Simulation summary

Compound  Symmetry  System  Method  Remark  Result
Y2AuAl2  C2/m  -  DFT (r2SCAN)  -  volume 23 Å³ per atom
La3RuGa3Ge2  P-62m  -  DFT (r2SCAN)  -  formation energy -0.8 eV per atom
BaLaCu2O5  P4/mmm  -  DFT (r2SCAN)  -  field gradient Vzz (Ba) 7.95 ×10²¹ V/m²; field gradient's asymmetry (Ba) 0.00; quadrupole coupling size (Ba) 45.4 MHz; highest NQR line (Ba) 22.7 MHz; field gradient Vzz (La) -11.8 ×10²¹ V/m²; field gradient's asymmetry (La) 0.00
monoclinic ZrO2  -  native oxygen interstitial paired with a substitutional hafnium impurity at the zirconium site  hybrid DFT (HSE06)  -  binding energy (positive if they attract) (Hf_Zr(0) + O_i(+2) → Hf_Zr–O_i(+2)) 0.00 eV; binding energy (positive if they attract) (Hf_Zr(0) + O_i(0) → Hf_Zr–O_i(0)) -0.04 eV; binding energy (positive if they attract) (Hf_Zr(0) + O_i(-2) → Hf_Zr–O_i(-2)) 0.00 eV
ScInS2  P-3m1  -  SG4  -  bulk modulus 53 GPa
TaNb2S3Se3  Cm  -  PET-OMat-S (machine-learned potential)  doubtful: it includes the strain energy of another functional's geometry  formation energy -0.9 eV per atom
Au3Ag4  C2/m  -  DFT-PBEsol  without LO-TO splitting  highest zone-center phonon 177 cm⁻¹
Tl2GaAlS4  I-4  -  r²SCAN+rVV10  -  nearest neighbours (Al–S) 2.26 Å; nearest neighbours (Ga–S) 2.28 Å; nearest neighbours (Tl–S) 3.14 Å